formula	space group	system	method	result
cesium rubidium gold phosphide Cs3RbAu2P2	Pm	-	r2SCAN+rVV10 shifted to the HSE06 gap	n(0) 2.60; high-frequency dielectric constant 6.78; real part of the complex refractive index at 589 nm 3.22; long-wavelength refractive-index anisotropy 0.467; refractive-index anisotropy at 589 nm 1.242; threshold energy for direct absorption of 1 per micrometer 1.53 eV
sodium lithium oxide NaLiO	Pnma	(001) facet	DFT (r2SCAN)	VBM depth below vacuum 2.96 eV